Compound & Symmetry & Theory & Result \\
\hline
trigonal Tl₂Pb₂Ge₂O₇ & P-3m1, no. 164 & r2SCAN & mean net atomic charge of Tl from Bader analysis 0.79 e; mean net atomic charge of Pb from Bader analysis 1.27 e; mean net atomic charge of Ge from Bader analysis 2.46 e; mean net atomic charge of O from Bader analysis -1.29 e \\
orthorhombic Mg₂CuSi & Amm2, no. 38 & r2SCAN & mean net atomic charge of Mg from Bader analysis 1.55 e; mean net atomic charge of Cu from Bader analysis -1.45 e; mean net atomic charge of Si from Bader analysis -1.65 e \\
cubic K₄PaPu₃O₁₂ & Im-3m, no. 229 & r2SCAN+U & mean net atomic charge of K from Bader analysis 0.85 e; mean net atomic charge of Pa from Bader analysis 2.96 e; mean net atomic charge of Pu from Bader analysis 2.64 e; mean net atomic charge of O from Bader analysis -1.19 e \\
monoclinic Ag₂SnTeO₆ & C2/m, no. 12 & r2SCAN & mean net atomic charge of Ag from Bader analysis 0.70 e; mean net atomic charge of Sn from Bader analysis 2.64 e; mean net atomic charge of Te from Bader analysis 3.44 e; mean net atomic charge of O from Bader analysis -1.25 e \\
CsTi5Se8 & C2/m & r2SCAN & mean net atomic charge of Cs from Bader analysis 0.81 e; mean net atomic charge of Ti from Bader analysis 1.59 e; mean net atomic charge of Se from Bader analysis -1.09 e \\
monoclinic Ba₂ZnGaN & P2₁/m, no. 11 & r2SCAN+rVV10 & mean net atomic charge of Ba from Bader analysis 1.26 e; mean net atomic charge of Zn from Bader analysis -0.01 e; mean net atomic charge of Ga from Bader analysis -0.84 e; mean net atomic charge of N from Bader analysis -1.69 e \\
orthorhombic Ca₇Rh₂₀B₁₄ & Fmmm, no. 69 & r2SCAN & mean net atomic charge of Ca from Bader analysis 1.39 e; mean net atomic charge of Rh from Bader analysis -0.44 e; mean net atomic charge of B from Bader analysis -0.07 e \\
orthorhombic CrRu & Cmmm, no. 65 & r2SCAN & mean net atomic charge of Cr from Bader analysis 0.75 e; mean net atomic charge of Ru from Bader analysis -0.75 e \\
rhombohedral Ag₆PaCl₁₂ & R-3, no. 148 & r2SCAN+rVV10 & mean net atomic charge of Ag from Bader analysis 0.68 e; mean net atomic charge of Pa from Bader analysis 2.64 e; mean net atomic charge of Cl from Bader analysis -0.56 e \\
cubic ScRh₃B & Pm-3m, no. 221 & r2SCAN & mean net atomic charge of Sc from Bader analysis 1.70 e; mean net atomic charge of Rh from Bader analysis -0.56 e; mean net atomic charge of B from Bader analysis 0.00 e \\
monoclinic Mn₆(P₃O₁₀)(P₂O₇)₂ & P2₁/m, no. 11 & r2SCAN+U & mean net atomic charge of Mn from Bader analysis 1.68 e; mean net atomic charge of P from Bader analysis 3.89 e; mean net atomic charge of O from Bader analysis -1.55 e \\
tetragonal CaLaMg₂Au₄ & P4/mmm, no. 123 & r2SCAN & mean net atomic charge of Ca from Bader analysis 1.40 e; mean net atomic charge of La from Bader analysis 1.56 e; mean net atomic charge of Mg from Bader analysis 1.49 e; mean net atomic charge of Au from Bader analysis -1.48 e \\
monoclinic CaLa₂Au₈ & C2/m, no. 12 & r2SCAN & mean net atomic charge of Ca from Bader analysis 1.52 e; mean net atomic charge of La from Bader analysis 1.70 e; mean net atomic charge of Au from Bader analysis -0.62 e \\
tetragonal K₃MnO₄ (potassium hypomanganate) & I-42m, no. 121 & r2SCAN+U & mean net atomic charge of K from Bader analysis 0.85 e; mean net atomic charge of Mn from Bader analysis 1.95 e; mean net atomic charge of O from Bader analysis -1.13 e \\
tetragonal SrMg₉Au₂ & I4₁/amd, no. 141 & r2SCAN & mean net atomic charge of Sr from Bader analysis 1.31 e; mean net atomic charge of Au from Bader analysis -4.48 e \\
monoclinic Cs₂LaInBr₆ & P2₁/c, no. 14 & r2SCAN+rVV10 & mean net atomic charge of Cs from Bader analysis 0.86 e; mean net atomic charge of La from Bader analysis 2.00 e; mean net atomic charge of In from Bader analysis 0.75 e; mean net atomic charge of Br from Bader analysis -0.74 e \\